Computed values

| Formula | Space group | Theory | Result |
|---|---|---|---|
| IrPtSn4 | No. 123 | PBEsol | conventional cell volume (6 atoms) 130.6 Å³; volume per atom 21.76 Å³ |
| Pd4CuGaP | No. 123 | r2SCAN-L | unit cell volume 102.9 Å³; number of atoms in the cell 7 |
| Sr2MgZn3In4 | No. 115 | r2SCAN | conventional cell volume (10 atoms) 246.5 Å³; volume per atom 24.65 Å³ |
| LaB2O4Br | No. 2 | AM05 | cell volume V (16 atoms) 224.1 Å³ |
| Li2Pb2S3 | No. 12 | PET-MAD-S 1.6 (machine-learned potential) | volume of the conventional unit cell (Z = 2) 325.9 Å³; volume per atom 23.28 Å³ |
| ditantalum silicide | No. 180 | r2SCAN | unit cell volume 288.0 Å³; number of formula units Z 6 |
| CaF2·3H2O | No. 1 | r2SCAN+D3 | cell volume (Z = 1) 111.0 Å³; volume per atom 9.250 Å³ |
| ZrTiS4 | No. 2 | GFN1-xTB (tight binding) | unit cell volume (12 atoms) 225.5 Å³ |
| KLaMg2Pb2 | No. 129 | r2SCAN | volume of the conventional unit cell (Z = 2) 378.8 Å³ |
| SiBO3F | No. 4 | r2SCAN+rVV10 | cell volume V 125.3 Å³; number of atoms in the cell 12 |
| Ba2BiO4 | I4/mmm | r2SCAN | volume of the conventional unit cell (14 atoms) 256.9 Å³; volume per atom 18.35 Å³ |
| Hf3Nb3Ge2Si | No. 189 | rSCAN | unit cell volume (9 atoms) 162.2 Å³; volume per atom 18.03 Å³ |
| Pb2SnC12F6 | P1 | r2SCAN+rVV10 | volume of the unit cell (Z = 1) 257.5 Å³; volume per atom 12.26 Å³ |
| Br3F | Cmc21 | HSE06+D3 | volume of the conventional unit cell (Z = 4) 502.1 Å³ |
| Co13Ni16 | No. 217 | r2SCAN | volume of the conventional unit cell 626.4 Å³; number of atoms in the cell 58 |
| Ge3SeTe2 | No. 139 | WC | conventional cell volume (12 atoms) 292.4 Å³ |
| K2InGaS4 | No. 82 | MACE-MPA-0 (machine-learned potential) | cell volume 454.6 Å³; number of formula units Z 2 |
| antiperovskite Ce3InN | - | r2SCAN | unit cell volume (Z = 1) 124.5 Å³ |
| A15 Ta3Sn | - | PBE | cell volume (8 atoms) 150.5 Å³ |
| Sr2As | No. 139 | r2SCAN | cell volume 394.3 Å³; number of atoms in the cell 12 |
| ZnAl2Se4 | P-42m | r2SCAN | unit cell volume 167.2 Å³; number of atoms in the cell 7 |
| eta-AuSn4 | No. 68 | HSE06 | unit cell volume 507.3 Å³; number of formula units Z 4 |
| Pb2BaBN3 | P4/mmm | vdW-DF3-opt1 | unit cell volume (7 atoms) 131.1 Å³ |
| zinc-blende ZnS | F-43m | BEEF-vdW | conventional cell volume 163.8 Å³; number of formula units Z 4 |